First-principles data

triclinic BeSi2O5 (P-1) by r²SCAN+rVV10 -> total magnetic moment per formula unit 0.00 μB
monoclinic K4Co(PO4)2 (C2/m) by r²SCAN+U -> total magnetic moment per formula unit 3.0 μB
cubic Rb2TaSbO6 (Fm-3m) by r2SCAN -> total magnetic moment per formula unit 0.00 μB
tetragonal VHfCN (P4/mmm) by RPBE (remark: doubtful; another spin order may be lower) -> total magnetic moment per formula unit 1.24 μB
RbPtO2 (Cmcm) by r2SCAN -> total magnetic moment per formula unit 0.00 μB
monoclinic MnScN2 (C2/m) by r2SCAN -> total magnetic moment per formula unit 0.00 μB
Mg3Pt5B2 (P4/mbm) by r2SCAN -> total magnetic moment per formula unit 0.00 μB
tetragonal FeSb2 (I4/mcm) by r2SCAN -> total magnetic moment per formula unit 2.63 μB
tetragonal MnNi2Mg3 (P4/mmm) by PBEsol (remark: not the ground state) -> total magnetic moment per formula unit 0.00 μB
tetragonal MgPt4 (I4/m) by r2SCAN -> total magnetic moment per formula unit 0.46 μB
monoclinic Hf2MoTi2S5Se5 (Cm) by PBEsol (remark: another spin order may be lower) -> total magnetic moment per formula unit 1.12 μB
rutile RuO2 by HSE06 -> total magnetic moment per formula unit 0.00 μB
trigonal MnCrNbO6 (P312) by r2SCAN -> total magnetic moment per formula unit 0.00 μB
orthorhombic CuZnSeBr (Pmmn) by HSE06+D3 -> total magnetic moment per formula unit 0.00 μB
tetragonal V2Al (I4/mmm) by r2SCAN (remark: the magnetic order is undecided) -> total magnetic moment per formula unit 0.00 μB
monoclinic Na2SnSe2S (Cc) by r²SCAN+rVV10 -> total magnetic moment per formula unit 0.00 μB